Simulation summary

r2SCAN+rVV10 gives GdErH2I4 (space group P-6m2) (remark: 4f levels left out) a distance to the convex hull of 1 meV/atom, a mass density of 6.55 g/cm3 and a total magnetic moment without the Er 4f contribution of 0.00 μB per formula unit.
r²SCAN predicts that YZr3 (space group Pmmn) has an Y 4d partial density of states at the Fermi level per eV per Y atom of 0.46 and a Zr 4d partial density of states at the Fermi level per eV per Zr atom of 0.74.
r²SCAN gives La4IrAl (space group F-43m) a cell volume per atom of 29.5 Å3/atom.
r2SCAN+rVV10 predicts that NiSi(111) (Pnma)/Zr2N2S(0001) (P63/mmc) has a shortest distance across the interface of 1.83 Å and an interfacial dipole energy of 0.26 eV.
r²SCAN gives Fe4Rh5Cu (space group P4/mmm) an ε′(633 nm) of 3.2 and a dielectric loss factor ε″ at 633 nm wavelength of 33.
r²SCAN gives Be2AlGaSi2As6 (space group P1) an effective mass of electrons of 0.38 m₀.
r²SCAN gives Ba3CaPd8 (space group R3m) a volume-normalised absorption cross-section of a small spherical particle in water over 400–700 nm of 16 μm²/μm³ and a volume-normalised absorption cross-section of a small spherical particle in water over 700–1350 nm of 3.9 μm²/μm³.
r2SCAN+rVV10 predicts that InTaF8 (space group R-3m) has a calculated energy gap of 5.05 eV.
derived from DFT (r2SCAN) gives KNaAg2(NO3)2F2 (space group Imm2) a band gap of the r2SCAN starting point for G0W0 of 1.84 eV.
r²SCAN predicts that Rb4NpPu3O12 (space group Immm) has a distance to the convex hull of 49 meV/atom, a cohesive energy (E_coh) of 5.39 eV atom⁻¹, a mass density of 7.71 g/cm3 and an E_form (SOC) of -2.886 eV atom⁻¹.
HSE gives ytterbium on the yttrium site (Yb_Y) in glassy Y2O3 (remark: this method missed its lab check; a learned potential made the glass; often inside a band) a SD of vertical charge transition level from E_VBM across defect sites (q: 0 → -1) of 0.19 eV.
r2SCAN+rVV10 predicts that AgGaAt4 (space group I-4) has a mean atoms-in-molecules (AIM) charge on Ag of 0.23 e, a mean atoms-in-molecules (AIM) charge on Ga of 0.82 e and a mean atoms-in-molecules (AIM) charge on At of -0.26 e.
r2SCAN+U gives Sr2ZrMoO6 (space group P21/c) a Bader volume averaged over Sr sites of 16.2 Å3, a Bader volume averaged over Zr sites of 9.8 Å3, a Bader volume averaged over Mo sites of 10.4 Å3 and a Bader volume averaged over O sites of 13.6 Å3.
r2SCAN+U+rVV10 gives Cs2NiMnBr6 (space group R-3m) a Mn magnetic moment of 4.51 μB.
r2SCAN+U gives a (111)-oriented surface of Ni2TiO4 (nickel orthotitanate) (space group Fd-3m) (outermost layer half a plane of Ni, subsurface 4 O, from the bulk band edges) a surface ionization energy of 4.47 eV.
r2SCAN+rVV10 gives Rb2LiAmCl6 (space group Fm-3m) a separation of the two highest valence bands in the VBM spin channel of 0.17 eV.
r2SCAN+rVV10 predicts that C16H13NO2 (space group P-1) has a calculated energy gap of 2.53 eV.
r²SCAN gives Y2HfZrAs4 (space group P2/m) a resistivity–mean free path product along the worst axis of 17.6 ×10⁻¹⁶ Ω m².
r²SCAN predicts that Ba3Zn2In (space group P4/mmm) has a bulk modulus of 23 GPa.
r²SCAN predicts that YMgRhSi2 (space group C2/m) has a bare Drude plasma energy of 3.02 eV, a lowest bare plasma energy over all polarisations of 1.87 eV, a position of the lowest plasmon resonance of 15.98 eV, a solar absorptance at zero transmittance of 50 %, a light transmittance τv of a 10 nm layer of 25 % and a spectral extent of optical hyperbolicity of 0.00 eV.
r²SCAN predicts that LiEuMo2O8 (space group P2/c) has a Eu magnetic moment of 5.92 μB.
r2SCAN with HSE06 band edges predicts that interstitial H in wurtzite GaAs (space group P63mc) (in the growth that favours it most) has a formation energy in the +1 charge state with the Fermi level at the valence band maximum of 1.60 eV, a formation energy in the 0 charge state with the Fermi level at the valence band maximum of 2.62 eV and a formation energy in the -1 charge state with the Fermi level at the valence band maximum of 2.90 eV.
HSE06+BSE predicts that LuCoH6 (space group R-3m) (remark: doubtful) has a binding energy of the lowest Q = 0 exciton of 0.484 eV.
G₀W₀@r2SCAN predicts that HgOS (space group R-3m) has a quasi-particle gap from single-shot GW of 3.44 eV.
GW (G₀W₀@r2SCAN) gives Pb5CdS3Te3 (space group P3m1) a calculated energy gap of 0.74 eV.
r²SCAN predicts that CaY2Ge4O12 (space group Cmme) has a distance to the convex hull of 14 meV/atom, a cohesive energy (E_coh) of 5.75 eV atom⁻¹ and a mass density of 4.57 g/cm3.
r²SCAN gives Sc2GaC (space group P63/mmc) a resistivity–mean free path product along the worst axis of 181 ×10⁻¹⁶ Ω m².
r²SCAN gives CaMg4 (space group I4/m) a Bader volume averaged over Ca sites of 17.1 Å3 and a Bader volume averaged over Mg sites of 28.1 Å3.
r²SCAN gives V5Cr4Mn (space group P4/mmm) a CIE 1976 lightness of 78, an a* value of -1, a CIELAB b* of -4 and a C* value in CIELAB color space of 4.
r²SCAN gives SrIrAs (space group P213) a C11 of 113 GPa, a C12 of 81.9 GPa and a C44 of 35.1 GPa.
r²SCAN predicts that Sc6RhIr5 (space group Cmmm) has an electronic density of states at the Fermi level N(EF) of 0.21 per eV per atom.
SevenNet-0 (machine-learned potential) predicts that BaSrMgGa2As4 (space group Cm) has a cell volume per atom of 25.5 Å3/atom.